DFT results

crystal  symmetry  theory  result
RhPd intermetallic  P3m1, trigonal  r²SCAN  interband ε2 (0.5 eV) 208; interband ε2 (0.75 eV) 132; interband ε2 (1 eV) 71; interband ε2 (1.25 eV) 50; interband ε2 (1.5 eV) 38; interband ε2 (2 eV) 25
CaCu2Ga5 intermetallic  Immm, orthorhombic  r²SCAN  interband ε2 (0.5 eV) 42; interband ε2 (0.75 eV) 44; interband ε2 (1 eV) 40; interband ε2 (1.25 eV) 37; interband ε2 (1.5 eV) 45; interband ε2 (2 eV) 39
copper scandium sulfide CuSc6S5  C2/m, monoclinic  r²SCAN  interband ε2 (0.5 eV) 41; interband ε2 (0.75 eV) 39; interband ε2 (1 eV) 36; interband ε2 (1.25 eV) 31; interband ε2 (1.5 eV) 21; interband ε2 (2 eV) 9.0
LaAu2ZnGe  I-4m2  r²SCAN  interband ε2 (3 eV) 11; interband ε2 (5 eV) 6.0
NiSiAsP2  Cm, monoclinic  r²SCAN  interband ε2 (3 eV) 17; interband ε2 (5 eV) 14
SrHg2  Imma  r²SCAN  interband ε2 (0.5 eV) 69; interband ε2 (0.75 eV) 31; interband ε2 (1 eV) 19; interband ε2 (1.25 eV) 24; interband ε2 (1.5 eV) 22; interband ε2 (2 eV) 14
barium palladium silver antimonide Ba2PdAgSb2  P-6m2, hexagonal  r²SCAN+rVV10  interband ε2 (0.5 eV) 8.8; interband ε2 (0.75 eV) 17; interband ε2 (1 eV) 10; interband ε2 (1.25 eV) 2.9; interband ε2 (1.5 eV) 5.1; interband ε2 (2 eV) 9.4
lanthanum nickel copper silicide La2NiCu3Si4  P-4m2, tetragonal  r²SCAN  interband ε2 (3 eV) 13; interband ε2 (5 eV) 10
ZrTiAl4  F-43m  r²SCAN  interband ε2 (3 eV) 16; interband ε2 (5 eV) 13
yttrium zinc germanide Y2Zn2Ge3  Cmcm, orthorhombic  r²SCAN  interband ε2 (0.5 eV) 47; interband ε2 (0.75 eV) 40; interband ε2 (1 eV) 46; interband ε2 (1.25 eV) 38; interband ε2 (1.5 eV) 30; interband ε2 (2 eV) 19
ScNi2Ge2Si  I4/mmm  r²SCAN  interband ε2 (0.5 eV) 69; interband ε2 (0.75 eV) 37; interband ε2 (1 eV) 24; interband ε2 (1.25 eV) 21; interband ε2 (1.5 eV) 20; interband ε2 (2 eV) 19
yttrium zinc selenide Y2ZnSe  R-3m, rhombohedral  r²SCAN  interband ε2 (3 eV) 6.6; interband ε2 (5 eV) 6.0